Calculated properties

Formula, Space group, Method, m*e along the lightest axis [m_0], Maximum directional electron effective mass [m_0], CB to CB+1 separation ΔE at the CBM k-point [eV], Minimum CB to CB+1 separation ΔE_min around the CBM [eV], Splitting between the spin-up and spin-down conduction band minima [eV], mh* along the lightest direction [m_0]
In2P2Ra, P6_3/mmc, r²SCAN+rVV10, 0.04, 0.12, 0.94, 0.83, 0.00, 0.05